Computed values

Q: What does BEEF-vdW give for MoNiAl2 in Fm-3m?
A: The unit cell volume (Z = 4) is 220.9 Å³.

Q: What does r2SCAN meta-GGA give for NaCl2F in P4/mmm?
A: The unit cell volume (Z = 1) is 81.02 Å³.

Q: What does r2SCAN+rVV10 give for TlAg2IO6 in R-3?
A: The unit cell volume (hexagonal axes, Z = 3) is 384.9 Å³.

Task: estimate the r2SCAN+D3(BJ)-ATM result for ZrGeO4 in P2/c.
Answer: unit cell volume 146.6 Å³ and number of formula units Z 2

Q: What does PET-OMAD-S (machine-learned potential) give for InGaAlAs3 in Imm2?
A: The unit cell volume (Z = 2) is 294.4 Å³.

Task: estimate the r2SCAN meta-GGA result for Sc3S4 in Pm-3m.
Answer: unit cell volume (Z = 1) 137.2 Å³ and volume per atom 19.60 Å³

Q: What does r2SCAN meta-GGA give for TiVFe in Cmcm?
A: The unit cell volume (Z = 4) is 160.4 Å³.

Q: What does r2SCAN+rVV10 give for In4Sb3P in Pmm2?
A: The unit cell volume is 257.1 Å³, the number of formula units Z is 1 and the volume per atom is 32.14 Å³.

Q: What does r2SCAN meta-GGA give for TiRe3 in Immm?
A: The unit cell volume (8 atoms) is 118.6 Å³ and the volume per atom is 14.82 Å³.

Task: estimate the GGA-PBE result for Ho11Mn4Pb9 in Cmmm.
Answer: unit cell volume (Z = 2) 1231 Å³

Q: What does GGA-PBEsol give for CaAg2SiSeS3 in P1?
A: The unit cell volume is 169.4 Å³ and the number of formula units Z is 1.

Task: estimate the MACE-MPA-0 (machine-learned potential) result for FePdAs in P-62m (remark: not the ground state).
Answer: unit cell volume (9 atoms) 130.4 Å³

Task: estimate the PET-OMat-S (machine-learned potential) result for ordered W0.6Mo0.4N in Cm.
Answer: unit cell volume (20 atoms) 205.7 Å³ and volume per atom 10.28 Å³

Task: estimate the GGA-PBEsol result for scheelite-type SrWO4.
Answer: unit cell volume (Z = 4) 345.8 Å³

Task: estimate the rVV10 result for ZrP2O6F2 in P-3m1.
Answer: unit cell volume 152.8 Å³, number of atoms in the cell 11 and volume per atom 13.89 Å³

Q: What does CHGNet 0.3.0 (machine-learned potential) give for fcc La?
A: The unit cell volume (4 atoms) is 150.9 Å³.

Task: estimate the r2SCAN meta-GGA result for MnPt6Ag in P4/mmm.
Answer: unit cell volume 122.3 Å³, number of atoms in the cell 8 and volume per atom 15.29 Å³

Q: What does r2SCAN meta-GGA give for RhRuF6 in P312?
A: The unit cell volume (8 atoms) is 92.72 Å³ and the volume per atom is 11.59 Å³.

Task: estimate the r2SCAN meta-GGA result for Ba2CuAl2 in R-3m.
Answer: unit cell volume (hexagonal axes, 15 atoms) 494.1 Å³

Q: What does GGA-PBE give for LiIn in Pm-3m?
A: The unit cell volume is 40.11 Å³ and the number of atoms in the cell is 2.

Q: What does r2SCAN meta-GGA give for Cr2IrB2 in Pnnm?
A: The unit cell volume (Z = 4) is 203.8 Å³ and the volume per atom is 10.19 Å³.

Q: What does r2SCAN+SOC give for La5YAu4Ga2 in I4mm?
A: The unit cell volume (Z = 2) is 626.4 Å³.

Task: estimate the PET-OMat-S (machine-learned potential) result for LaB5P in P4mm.
Answer: unit cell volume 82.57 Å³ and number of atoms in the cell 7

Q: What does GGA-PBE give for sursassite Mn2Al3Si3O11(OH)3?
A: The unit cell volume (Z = 2) is 469.0 Å³.

Task: estimate the r2SCAN+U result for CrVO3 in R3c.
Answer: unit cell volume (hexagonal axes, 30 atoms) 297.6 Å³

Q: What does r2SCAN+U give for Mn3OF5 in P2/m?
A: The unit cell volume is 223.9 Å³ and the number of formula units Z is 2.

Q: What does DFT-LDA give for Pb4Hg2Se5Te in P-3m1?
A: The unit cell volume (12 atoms) is 313.6 Å³.

Q: What does BLYP give for ZnSe in I-4m2?
A: The unit cell volume is 101.4 Å³ and the number of formula units Z is 2.

Q: What does HISS give for Zr2TaNbGe2 in Immm?
A: The unit cell volume (12 atoms) is 220.9 Å³.

Q: What does GGA-PBEsol give for Co2Pt2NiAl in C2/m?
A: The unit cell volume (12 atoms) is 149.7 Å³ and the volume per atom is 12.48 Å³.

Task: estimate the r2SCAN meta-GGA result for ScAuAg in I4mm.
Answer: unit cell volume (Z = 2) 110.4 Å³

Q: What does SevenNet-0 (machine-learned potential) give for Ag3SF in R3?
A: The unit cell volume (hexagonal axes, Z = 3) is 301.3 Å³ and the volume per atom is 20.09 Å³.